DFT results

KAsHf$_{2}$O$_{6}$ [#38] by GLLB-SC -> theoretical lowest direct bandgap 6.231 eV
Cd$_{3}$Zn$_{2}$SeTe$_{4}$ (0 1 0) [#44], 6.6 Å slab by HISS -> theoretical lowest direct bandgap 2.284 eV
Tl$_{2}$SnH$_{5}$F [#107] by GGA-PBEsol -> theoretical lowest direct bandgap 1.372 eV
Ba$_{4}$SbTe$_{2}$Cl [#139] by HSE -> theoretical lowest direct bandgap 1.235 eV, directional harmonic mean hole mass ⟨1/m$_{h}$*⟩⁻¹ 0.401 m₀